Calculated properties

In4Sb3AsSn4S4 (space group #160) by r2SCAN → volume of the conventional unit cell (hexagonal axes, Z = 3) 1441 Å³, volume per atom 30.03 Å³
blue gold (AuIn2) by PBEsol → volume of the conventional unit cell 279.0 Å³, number of formula units Z 4
TiWAl (space group #187) by PBE → volume of the conventional unit cell (Z = 1) 48.02 Å³
Cd4SSeTe2 (space group #6) by PET-MAD-S 1.6 (machine-learned potential) → volume of the conventional unit cell (8 atoms) 248.1 Å³
AgLa2MnO6 (space group #14) by PBE → volume of the conventional unit cell (20 atoms) 265.2 Å³
PdTe4 (space group #1) by r²SCAN+rVV10 → volume of the conventional unit cell 1768 Å³, number of formula units Z 12
PrMn2GeSi (space group #107) by r2SCAN → volume of the conventional unit cell (10 atoms) 186.6 Å³, volume per atom 18.66 Å³
(ClF2)(AsF6) (space group C2/c) by r²SCAN+rVV10 → volume of the conventional unit cell (40 atoms) 552.4 Å³
perovskite MnTiO3 by r²SCAN+U → volume of the conventional unit cell (Z = 4) 207.2 Å³
Ga4Al2N3P3 (space group #156) by HISS → volume of the conventional unit cell 179.4 Å³, number of atoms in the cell 12
Co2FeAl (space group Fm-3m) by PBE → volume of the conventional unit cell (16 atoms) 185.0 Å³
V2Fe3Pt3 (space group #21) by PBEsol (remark: doubtful) → volume of the conventional unit cell (Z = 2) 207.6 Å³